DFT results

Q: What does PET-OMat-S+D3(BJ) (machine-learned potential) give for a two-dimensional crystal of orthorhombic diantimony triselenide in No. 62 (1L nanosheet)?
A: The cleavage energy is 0.5 J m⁻².

Task: estimate the RPBE result for alpha-titanium (at p = 12 GPa).
Answer: (ρλ)_c 9.443 10⁻¹⁶ Ω m²

Q: What does r2SCAN give for Fe3 Na7 O4 S4 in No. 81?
A: The magnetic moment per atom is 0.0 μ_B/atom.

Task: estimate the derived from a search for surface states (r2SCAN+rVV10) result for Tl3AsS3 in R3m.
Answer: semilocal Eg(surface)/Eg(bulk) 100 %

Task: estimate the PBE result for KLaH3 in P4/nmm.
Answer: crystal density 3.58 g cm⁻³, decomposition energy (negative if stable) 175 meV per atom, cohesive energy Ec 2.67 eV atom⁻¹ and Fermi-level density of states 0.46 per eV per atom

Task: estimate the r2SCAN+D3 result for LuAlO₃ (lutetium orthoaluminate) in No. 167.
Answer: V/N 10 Å³ per atom

Q: What does r2SCAN+rVV10 give for PbThF6 in P-62c?
A: The V/N is 16 Å³ per atom.

Task: estimate the SevenNet-l3i5 (machine-learned potential) result for As1 La1 O6 Ti1 in No. 149.
Answer: V/N 13 Å³ per atom

Q: What does PBEsol give for CdPd in P-6m2?
A: The lowest zone-centre optic mode frequency (negative when imaginary) is 102.2 1/cm, the phonon resistivity ρph perpendicular to c at room temperature is 5.995 μΩ·cm, the c-axis resistivity due to electron-phonon scattering at room temperature is 4.381 μΩ·cm and the electron MFP at room temperature is 21.34 nm.

Task: estimate the PBE result for C1 Ge3 in No. 115.
Answer: mean density of states in a window of roughly ±0.2 eV centred on EF 0.116 states/eV per atom, arithmetic mean of the Voigt and Reuss shear moduli 62.15 GPa, polycrystalline Young's modulus (Hill) 152.3 GPa, stiffness matrix element C11 166.6 GPa, stiffness matrix element C12 50.00 GPa and stiffness matrix element C13 57.22 GPa

Q: What does r2SCAN give for Li3 Mn1 N3 Sr1 in No. 148?
A: The maximum local moment m_max is 1.70 μ_B, the μ_0M_s is 0.00 T and the ferromagnetic stabilization energy relative to the lowest competing magnetic order is -90 meV per magnetic atom.

Task: estimate the r2SCAN+rVV10 result for Cl10 K3 Tl7 in No. 8.
Answer: heat of formation -1.5 eV atom⁻¹